According to r2SCAN, orthorhombic SrGeO3 (space group #19) (remark: signs depend on the cell's orientation) has a piezoelectric stress coefficient (e14) of -0.08 C/m², a piezoelectric stress coefficient (e25) of -0.03 C/m² and a piezoelectric stress coefficient (e36) of -0.17 C/m².